formula, symmetry, theory, result
Cu3Ag, "C2/m, no. 12", r2SCAN meta-GGA, energy above the convex hull 97 meV per atom; cohesion energy 3.54 eV/atom; N(E_F) 0.28 per eV per atom; bare Sommerfeld coefficient 2.64 mJ/(mol K²); crystal density 9.57 g/cm3
PaCoPN, P4/nmm, r2SCAN meta-GGA, energy above the convex hull 0.0 meV per atom; cohesion energy 6.24 eV/atom; N(E_F) 0.68 per eV per atom; bare Sommerfeld coefficient 6.44 mJ/(mol K²); crystal density 9.77 g/cm3; formation energy with SOC -1.440 eV/atom
Ni2TiTe3, "P21/m, no. 11", r2SCAN+rVV10, energy above the convex hull 3 meV per atom; cohesion energy 4.22 eV/atom; N(E_F) 0.65 per eV per atom; bare Sommerfeld coefficient 9.12 mJ/(mol K²); crystal density 6.72 g/cm3; formation energy with SOC -0.508 eV/atom
TiTaSi, "Fmmm, no. 69", "a learned potential, harmonic, at constant volume, without any electrons' part, on a structure that the potential relaxed and DFT didn't", harmonic heat capacity at 298 K by a learned potential 65.7 J/(mol K)